Calculated properties

## rock-salt ZrN [Fm-3m]
PET-MAD-S 1.6 (machine-learned potential) results
unit cell volume: 97.31 Å³
number of formula units Z: 4
volume per atom: 12.16 Å³

## alpha-alane (AlH3)
r²SCAN+D4 results
unit cell volume (hexagonal axes): 196.3 Å³
number of formula units Z: 6
volume per atom: 8.180 Å³